Compound, Space group, Theory, ρλ along the c-axis [10⁻¹⁶ Ω m²]
Zr2N, P42/mnm, r2SCAN, 8.626